formula & space group & functional & remark & result \\
\hline
NiCu$_2$Zn & P4/mmm & PW91 & - & cell volume (4 atoms) 48.31 Å³ \\
TmHf$_4$Ni$_5$ & Amm2 & DFT (r2SCAN) & - & unit-cell volume 328.0 Å³; number of atoms in the cell 20 \\
TlCuCd$_2$Sb$_2$Se$_4$S$_2$ & I$\bar{4}$2m & DFT (r2SCAN) & - & volume of the unit cell 1322 Å³; number of formula units Z 4 \\
Mg$_2$Nd$_5$Ni$_2$In$_2$ & Pbam & DFT (PBE) & - & volume of the conventional unit cell 568.3 Å³; number of formula units Z 2 \\
In$_2$Ga$_2$BAs$_5$ & C2 & hybrid DFT (HSE06) & - & unit-cell volume 914.2 Å³; number of formula units Z 4 \\
LaZrNi$_2$ & Amm2 & GAM & - & unit cell volume 160.7 Å³; number of atoms in the cell 8; volume per atom 20.09 Å³ \\
Al$_3$As$_2$Sb & P3m1 & PET-OMAD-S (machine-learned potential) & - & conventional cell volume 149.2 Å³; number of atoms in the cell 6 \\
LaGdH$_2$I$_4$ & P$\bar{6}$m2 & r2SCAN+rVV10 & - & volume of the conventional unit cell (Z = 1) 227.8 Å³; volume per atom 28.47 Å³ \\
Pt$_2$NCl & P$\bar{4}$m2 & PET-OMAD-S (machine-learned potential) & - & unit cell volume 59.97 Å³; number of formula units Z 1 \\
Ca$_2$Cd$_{15}$Al$_2$Si$_6$O$_{32}$ & P$\bar{1}$ & DFT (r2SCAN) & - & unit cell volume (Z = 1) 783.8 Å³ \\
Mg2CdZn2S5 & Cmc21 & hybrid DFT (HSE06) & - & unit cell volume 883.2 Å³; number of formula units Z 4 \\
2H-WTe2 & P63/mmc & DFT-LDA & - & unit cell volume 145.7 Å³; number of formula units Z 2 \\
Nb$_2$RuTi$_3$ & P6$_3$/mmc & PET-OMat-S (machine-learned potential) & - & unit cell volume 201.5 Å³; number of atoms in the cell 12; volume per atom 16.79 Å³ \\
Cd3SeTe2 & P3m1 & MACE-MPA-0 (machine-learned potential) & - & volume of the unit cell 207.5 Å³; number of atoms in the cell 6 \\
Ca$_2$PtAuC$_8$ & P$\bar{6}$m2 & DFT (r2SCAN) & - & conventional cell volume 167.8 Å³; number of atoms in the cell 12 \\
LaCuAl$_4$Ge$_2$ & R$\bar{3}$m & DFT (r2SCAN) & - & cell volume V (hexagonal axes, Z = 3) 475.2 Å³; volume per atom 19.80 Å³ \\
K$_2$PtF$_4$ & Fmmm & DFT (PBEsol) & - & cell volume V 497.3 Å³; number of atoms in the cell 28 \\
SrZn$_3$O$_4$ & Cm & DFT (r2SCAN) & - & unit cell volume (Z = 2) 217.3 Å³ \\
Ti2SeS5 & Pm & rev-vdW-DF2 & - & cell volume 151.8 Å³; number of formula units Z 1 \\
V8O & P42/mnm & DFT (r2SCAN) & - & volume of the conventional unit cell 223.0 Å³; number of formula units Z 2 \\
TiTaVRh & P4mm & DFT (r2SCAN) & - & volume of the conventional unit cell (Z = 1) 61.16 Å³; volume per atom 15.29 Å³ \\
Ir$_2$GeSi & P2$_1$ & DFT (PBE) & - & unit cell volume 114.0 Å³; number of formula units Z 2; volume per atom 14.25 Å³ \\
Ca$_3$LaGaSb$_4$ & P2$_1$/c & r2SCAN+rVV10 & - & unit-cell volume (Z = 8) 2224 Å³ \\
NaCl-type ytterbium monosulfide & - & DFT (PBEsol) & - & cell volume 163.3 Å³; number of formula units Z 4; volume per atom 20.41 Å³ \\
RbCuO & Cmcm & r2SCAN+rVV10 & - & volume of the conventional unit cell (Z = 4) 274.6 Å³ \\
Sc$_{10}$Ag$_8$TlCd & I4/mmm & DFT (PBEsol) & - & volume of the conventional unit cell (40 atoms) 793.8 Å³ \\
Ba3BPO3 & P63/mmc & PET-MAD-S 1.6 (machine-learned potential) & - & unit-cell volume (16 atoms) 358.3 Å³ \\
L12 MnZn$_3$ & - & r2SCAN+rVV10 & not the ground state & unit cell volume (4 atoms) 54.45 Å³ \\
ordered Sn$_{0.75}$Ge$_{0.25}$ & P$\bar{4}$m2 & DFT (r2SCAN) & - & unit cell volume (4 atoms) 128.2 Å³; volume per atom 32.05 Å³ \\
cubic HfO2 & Fm-3m & DFT (PBE) & - & unit cell volume (12 atoms) 130.5 Å³; volume per atom 10.88 Å³ \\
CuIn2O4 & Imma & r2SCAN+U & - & cell volume V 355.0 Å³; number of atoms in the cell 28 \\
AgSn$_2$ & Pnnm & DFT (PBEsol) & - & volume of the conventional unit cell (6 atoms) 149.0 Å³ \\